formula	space group	theory	result
TlYZr3S8	R-3m	r²SCAN+rVV10	unit cell volume (hexagonal axes) 1110 Å³; number of formula units Z 3
Na₃MnCl₅	I4/mcm	PBEsol	unit cell volume (36 atoms) 830.3 Å³
KHgBrCl	I4/mmm	r²SCAN+rVV10	unit cell volume 469.4 Å³; number of atoms in the cell 16; volume per atom 29.34 Å³
LiZrIrGe	F-43m	TM	unit cell volume 240.4 Å³; number of formula units Z 4
Cr5Co	Cmmm	PET-OMat-S (machine-learned potential)	unit cell volume (12 atoms) 137.5 Å³
lithium gallium telluride	P4̄m2	optB88-vdW	unit cell volume (4 atoms) 119.8 Å³
Ge₃N₂	R3̄m	PET-MAD-S 1.6 (machine-learned potential)	unit cell volume (hexagonal axes) 192.2 Å³; number of atoms in the cell 15
AcHCl₂	P2₁/m	r2SCAN	unit cell volume 194.7 Å³; number of atoms in the cell 8
In₂AlP₃	P3m1	PBEsol	unit cell volume 141.9 Å³; number of atoms in the cell 6; volume per atom 23.65 Å³
HgSi2O4	R-3m	r2SCAN	unit cell volume (hexagonal axes, Z = 6) 760.6 Å³
Au₂Ga₃AlP₆	Cm	PBE	unit cell volume 503.1 Å³; number of formula units Z 2; volume per atom 20.96 Å³
TiWB	Cmcm	r2SCAN	unit cell volume 147.1 Å³; number of formula units Z 4; volume per atom 12.26 Å³